rhombohedral Ba$_5$Cu$_2$Sb$_2$Te$_3$ (space group #166)
functional: r²SCAN
magnetic moment: 0.00 μB per formula unit

monoclinic CsTlTcBr$_6$ (space group #5)
functional: r²SCAN+rVV10
magnetic moment per formula unit: 0.00 μB

monoclinic MnAu$_6$Ag$_2$ (space group #12)
functional: LDA (VWN)
net magnetic moment: 4.24 μB per formula unit

trigonal U$_3$Zr$_6$C$_7$N$_2$ (space group #162)
functional: r²SCAN
net moment: 0.00 μB per formula unit

tetragonal MgPdAs (space group #139)
functional: r²SCAN
net magnetic moment: 0.00 μB per formula unit

Li2Ba2ZnAs4 (space group Ibam)
functional: r²SCAN+rVV10
magnetic moment: 0.00 μB per formula unit

Cs2BO3 (space group P63/mmc)
functional: r²SCAN
net magnetic moment: 1.00 μB per formula unit

chalcopyrite AgFeSe$_2$
functional: OFR2
remark: in its own antiferromagnetic order
magnetic moment per formula unit: 0.00 μB

monoclinic K$_2$FeGe$_3$Se$_8$ (space group #4)
functional: BLYP
remark: it relaxed far from the starting structure
magnetic moment per formula unit: 0.00 μB

Ag2PbCuBr6 (space group P1)
functional: r²SCAN+U+rVV10
magnetic moment per formula unit: 0.94 μB

tetragonal La$_3$Zn$_2$In (space group #123)
functional: r²SCAN
net moment: 0.25 μB/formula unit

orthorhombic Ba$_2$La$_4$CuPtO$_{10}$ (space group #65)
functional: r²SCAN
remark: the magnetic order is undecided
total magnetic moment: 1.00 μB/formula unit

Co4PdZn5 (space group P21)
functional: r²SCAN
total spin moment: 6.34 μB per formula unit

orthorhombic RbB$_2$F$_7$ (space group #44)
functional: r²SCAN+rVV10
magnetic moment per formula unit: 0.00 μB

monoclinic Ca$_2$MgRuO$_6$ (space group #12)
functional: r²SCAN
net moment: 2.0 μB per formula unit

orthorhombic CaPtAl (space group #62)
functional: r²SCAN
magnetic moment: 0.00 μB/formula unit